Simulation summary

[r2SCAN+U] Na4Co3Mn2O10 [P-1]: unit cell volume (19 atoms) = 192.3 Å³
[SevenNet-0 (machine-learned potential)] Mo4Au3O12 [Im-3]: unit cell volume = 476.2 Å³, number of atoms in the cell = 38
[r2SCAN+U] CoMn3O4 [I-42m]: unit cell volume (16 atoms) = 205.9 Å³
[DFT-PBE] CdZnSe2 [R-3m]: unit cell volume (hexagonal axes, 12 atoms) = 257.6 Å³, volume per atom = 21.47 Å³